Computed values

formula  space group  system  functional  result
SrGeSe₂  P2₁/c  (100) surface  r2SCAN meta-GGA  surface energy 0.3 J/m2
LaGaSe2  C2  -  r2SCAN+rVV10  hole mass (along a) 0.25 m_e; hole mass (along b) 0.28 m_e; hole mass (normal to the ab plane) 6.2 m_e